1. tetragonal BeGeN₂ [#122], holes: HSE06 with spin–orbit coupling Seebeck coefficient at 300 K (doping 1e+18 per cm³) 601 μV/K, Seebeck coefficient at 300 K (doping 1e+19 per cm³) 404 μV/K, Seebeck coefficient at 300 K (doping 1e+20 per cm³) 220 μV/K, Seebeck coefficient at 300 K (doping 1e+21 per cm³) 81 μV/K
2. monoclinic Ge₂TeS₂ [#9], electrons: HSE06 with spin–orbit coupling Seebeck coefficient at 300 K (doping 1e+18 per cm³) -568 μV/K, Seebeck coefficient at 300 K (doping 1e+19 per cm³) -373 μV/K, Seebeck coefficient at 300 K (doping 1e+20 per cm³) -198 μV/K, Seebeck coefficient at 300 K (doping 1e+21 per cm³) -63 μV/K
3. monoclinic RhV₃O₉ [#15], holes: HSE06 with spin–orbit coupling Seebeck coefficient at 300 K (doping 1e+18 per cm³) 718 μV/K, Seebeck coefficient at 300 K (doping 1e+19 per cm³) 519 μV/K, Seebeck coefficient at 300 K (doping 1e+20 per cm³) 321 μV/K, Seebeck coefficient at 300 K (doping 1e+21 per cm³) 123 μV/K
4. cubic Ru₂NbAl [#225], holes: HSE06 with spin–orbit coupling Seebeck coefficient at 300 K (doping 1e+18 per cm³) 370 μV/K, Seebeck coefficient at 300 K (doping 1e+19 per cm³) 257 μV/K, Seebeck coefficient at 300 K (doping 1e+20 per cm³) 107 μV/K, Seebeck coefficient at 300 K (doping 1e+21 per cm³) 37 μV/K
5. rhombohedral ZrNb₃O₆ [#148], holes: HSE06 with spin–orbit coupling Seebeck coefficient at 300 K (doping 1e+18 per cm³) 624 μV/K, Seebeck coefficient at 300 K (doping 1e+19 per cm³) 426 μV/K, Seebeck coefficient at 300 K (doping 1e+20 per cm³) 233 μV/K, Seebeck coefficient at 300 K (doping 1e+21 per cm³) 75 μV/K
6. monoclinic LaCoC₂ [#9], electrons: r2SCAN with spin–orbit coupling (remark: The undoped crystal's own electrons and holes change the coefficient by 10 μV/K or more up to 10²⁰ per cm³ at 300 K, up to 10²¹ at 600 K and up to 10²¹ at 900 K, and the second set's often at heavier doping and lower temperature too. Those values hang on the gap, and on giving electrons and holes the same relaxation time. r2SCAN usually makes a gap too narrow. HSE06 gives these bands a gap of 0.31 eV) Seebeck coefficient at 300 K (doping 1e+18 per cm³) -11 μV/K, Seebeck coefficient at 300 K (doping 1e+19 per cm³) -21 μV/K, Seebeck coefficient at 300 K (doping 1e+20 per cm³) -98 μV/K, Seebeck coefficient at 300 K (doping 1e+21 per cm³) -89 μV/K
7. Ba2ZnSi2O7 [C2/c], electrons: HSE06 with spin–orbit coupling Seebeck coefficient at 300 K (doping 1e+18 per cm³) -383 μV/K, Seebeck coefficient at 300 K (doping 1e+19 per cm³) -194 μV/K, Seebeck coefficient at 300 K (doping 1e+20 per cm³) -59 μV/K
8. monoclinic BaSrMgSi₂O₇ [#4], holes: HSE06 with spin–orbit coupling (remark: The holes are so heavy that they may hop rather than move in bands, which the calculation assumes) Seebeck coefficient at 300 K (doping 1e+18 per cm³) 763 μV/K, Seebeck coefficient at 300 K (doping 1e+19 per cm³) 564 μV/K, Seebeck coefficient at 300 K (doping 1e+20 per cm³) 366 μV/K, Seebeck coefficient at 300 K (doping 1e+21 per cm³) 170 μV/K
9. cubic YOF [#216], holes: HSE06 with spin–orbit coupling Seebeck coefficient at 300 K (doping 1e+18 per cm³) 874 μV/K, Seebeck coefficient at 300 K (doping 1e+19 per cm³) 676 μV/K, Seebeck coefficient at 300 K (doping 1e+20 per cm³) 478 μV/K, Seebeck coefficient at 300 K (doping 1e+21 per cm³) 287 μV/K
10. rhombohedral Ba₂MgC₆O₆N₆ [#148], holes: r2SCAN with spin–orbit coupling (remark: The holes are so heavy that they may hop rather than move in bands, which the calculation assumes) Seebeck coefficient at 300 K (doping 1e+18 per cm³) 790 μV/K, Seebeck coefficient at 300 K (doping 1e+19 per cm³) 592 μV/K, Seebeck coefficient at 300 K (doping 1e+20 per cm³) 393 μV/K, Seebeck coefficient at 300 K (doping 1e+21 per cm³) 194 μV/K
11. tetragonal YBiV₂O₈ [#119], holes: HSE06 with spin–orbit coupling Seebeck coefficient at 300 K (doping 1e+18 per cm³) 577 μV/K, Seebeck coefficient at 300 K (doping 1e+19 per cm³) 381 μV/K, Seebeck coefficient at 300 K (doping 1e+20 per cm³) 198 μV/K, Seebeck coefficient at 300 K (doping 1e+21 per cm³) 64 μV/K
12. monoclinic BaNi₂S₄ [#11], electrons: HSE06 with spin–orbit coupling Seebeck coefficient at 300 K (doping 1e+18 per cm³) -562 μV/K, Seebeck coefficient at 300 K (doping 1e+19 per cm³) -364 μV/K, Seebeck coefficient at 300 K (doping 1e+20 per cm³) -177 μV/K, Seebeck coefficient at 300 K (doping 1e+21 per cm³) -52 μV/K
13. monoclinic BaBiO₃ [#12], electrons: HSE06 with spin–orbit coupling Seebeck coefficient at 300 K (doping 1e+18 per cm³) -351 μV/K, Seebeck coefficient at 300 K (doping 1e+19 per cm³) -177 μV/K, Seebeck coefficient at 300 K (doping 1e+20 per cm³) -67 μV/K
14. monoclinic Ba₃Sr₂CaTe₆ [#12], electrons: r2SCAN with spin–orbit coupling Seebeck coefficient at 300 K (doping 1e+18 per cm³) -486 μV/K, Seebeck coefficient at 300 K (doping 1e+19 per cm³) -291 μV/K, Seebeck coefficient at 300 K (doping 1e+20 per cm³) -119 μV/K, Seebeck coefficient at 300 K (doping 1e+21 per cm³) -29 μV/K
15. CaB4O6F2 [P-1], electrons: HSE06 with spin–orbit coupling Seebeck coefficient at 300 K (doping 1e+18 per cm³) -441 μV/K, Seebeck coefficient at 300 K (doping 1e+19 per cm³) -247 μV/K, Seebeck coefficient at 300 K (doping 1e+20 per cm³) -88 μV/K
16. AgNO₃ phase II, electrons: HSE06 with spin–orbit coupling Seebeck coefficient at 300 K (doping 1e+18 per cm³) -534 μV/K, Seebeck coefficient at 300 K (doping 1e+19 per cm³) -338 μV/K, Seebeck coefficient at 300 K (doping 1e+20 per cm³) -157 μV/K, Seebeck coefficient at 300 K (doping 1e+21 per cm³) -49 μV/K
17. Mg2CdSeS2 [Cmc21], holes: HSE06 with spin–orbit coupling Seebeck coefficient at 300 K (doping 1e+18 per cm³) 615 μV/K, Seebeck coefficient at 300 K (doping 1e+19 per cm³) 418 μV/K, Seebeck coefficient at 300 K (doping 1e+20 per cm³) 226 μV/K, Seebeck coefficient at 300 K (doping 1e+21 per cm³) 79 μV/K
18. rhombohedral SiP₂Se₆ [#146], electrons: r2SCAN with spin–orbit coupling Seebeck coefficient at 300 K (doping 1e+18 per cm³) -322 μV/K, Seebeck coefficient at 300 K (doping 1e+19 per cm³) -144 μV/K, Seebeck coefficient at 300 K (doping 1e+20 per cm³) -43 μV/K, Seebeck coefficient at 300 K (doping 1e+21 per cm³) -75 μV/K
19. tetragonal BaZnTiSe₄ [#125], holes: r2SCAN with spin–orbit coupling Seebeck coefficient at 300 K (doping 1e+18 per cm³) 552 μV/K, Seebeck coefficient at 300 K (doping 1e+19 per cm³) 355 μV/K, Seebeck coefficient at 300 K (doping 1e+20 per cm³) 170 μV/K, Seebeck coefficient at 300 K (doping 1e+21 per cm³) 50 μV/K
20. orthorhombic Cu₂ZnSiS₄, electrons: r2SCAN with spin–orbit coupling Seebeck coefficient at 300 K (doping 1e+18 per cm³) -326 μV/K, Seebeck coefficient at 300 K (doping 1e+19 per cm³) -148 μV/K, Seebeck coefficient at 300 K (doping 1e+20 per cm³) -62 μV/K, Seebeck coefficient at 300 K (doping 1e+21 per cm³) -49 μV/K
21. Ga2TeS4 [I4/m], holes: r2SCAN with spin–orbit coupling Seebeck coefficient at 300 K (doping 1e+18 per cm³) 554 μV/K, Seebeck coefficient at 300 K (doping 1e+19 per cm³) 357 μV/K, Seebeck coefficient at 300 K (doping 1e+20 per cm³) 173 μV/K, Seebeck coefficient at 300 K (doping 1e+21 per cm³) 69 μV/K
22. monoclinic Cu₂Al₂TeSe₃ [#5], holes: HSE06 with spin–orbit coupling Seebeck coefficient at 300 K (doping 1e+18 per cm³) 466 μV/K, Seebeck coefficient at 300 K (doping 1e+19 per cm³) 280 μV/K, Seebeck coefficient at 300 K (doping 1e+20 per cm³) 144 μV/K, Seebeck coefficient at 300 K (doping 1e+21 per cm³) 64 μV/K
23. LT-Mg₂NiH₄, electrons: r2SCAN with spin–orbit coupling Seebeck coefficient at 300 K (doping 1e+18 per cm³) -562 μV/K, Seebeck coefficient at 300 K (doping 1e+19 per cm³) -365 μV/K, Seebeck coefficient at 300 K (doping 1e+20 per cm³) -176 μV/K, Seebeck coefficient at 300 K (doping 1e+21 per cm³) -53 μV/K
24. orthorhombic LaTe₃ [#63], electrons: r2SCAN with spin–orbit coupling (remark: The undoped crystal's own electrons and holes change the coefficient by 10 μV/K or more up to 10²¹ per cm³ at 300 K, up to 10²¹ at 600 K and up to 10²¹ at 900 K, and the second set's often at heavier doping and lower temperature too. Those values hang on the overlap, and on giving electrons and holes the same relaxation time. r2SCAN can close a real gap. HSE06 gives these bands no gap) Seebeck coefficient at 300 K (doping 1e+18 per cm³) -2 μV/K, Seebeck coefficient at 300 K (doping 1e+19 per cm³) -2 μV/K